## Lu2Ni2In [No. 127], (100) slab, 7.2 Å slab
HISS+SOC results
remark: doubtful
density of states N(E) averaged over approximately E_F ± 0.2 eV: 0.439 states/eV per atom

## Te [Pm-3m], at 6 GPa
GGA-PBEsol results
density of states N(E) averaged over approximately E_F ± 0.2 eV: 0.495 states/eV per atom
mean magnitude of the group velocity on the Fermi surface: 17.11 10⁵ m/s

## iron palladium [No. 141]
LAK results
density of states N(E) averaged over approximately E_F ± 0.2 eV: 0.843 states/eV per atom
mean magnitude of the group velocity on the Fermi surface: 3.164 10⁵ m/s
spin polarisation near the Fermi level: -73.73 %
maximum spin magnetic moment on a single atom: 3.296 μ_B
experimental value: FePd (CuAu type, P4/mmm): ordered moment = 2.9 μB (for Fe, ordered state)

## Ti2AlSi [P4/mmm]
LDA results
density of states N(E) averaged over approximately E_F ± 0.2 eV: 0.646 states/eV per atom
mean magnitude of the group velocity on the Fermi surface: 4.819 10⁵ m/s